formula; symmetry; theory; result
Ag2BaS2SnTe2; C2, monoclinic; HISS+SOC; "cell volume V (16 atoms) 481.2 Å³; volume per atom 30.07 Å³"
CuGaPd2; Cmcm, orthorhombic; r2SCAN; "cell volume V 218.9 Å³; number of formula units Z 4"
LaLuO3; P-6m2, hexagonal; HSE06; cell volume V (5 atoms) 99.97 Å³
GaS; I4/mcm, tetragonal; LDA; cell volume V (16 atoms) 308.0 Å³
CoPt2Rh; P4mm, tetragonal; r2SCAN; "cell volume V 56.00 Å³; number of formula units Z 1"
AlHo4S2; Cmcm, orthorhombic; r²SCAN+rVV10; cell volume V (Z = 4) 661.1 Å³
BMgPd6Sn; P4/nmm, tetragonal; r2SCAN; "cell volume V 268.2 Å³; number of formula units Z 2; volume per atom 14.90 Å³"
Ag2MgSrZn2; P-3m1, trigonal; AM05; "cell volume V 126.9 Å³; number of atoms in the cell 6; volume per atom 21.15 Å³"